Simulation summary

1. Ga3Sn(BO3)4 (space group R32): DFT (r2SCAN) M_tot 0.00 μB per formula unit
2. CaSiAs2 (space group I-42d): r2SCAN+rVV10 M_tot 0.00 μB per formula unit
3. ScRu₄Sn₃ (space group #229): DFT (r2SCAN) M_tot 0.00 μB per formula unit
4. CuAsTe (space group #62): r2SCAN+rVV10 M_tot 0.00 μB per formula unit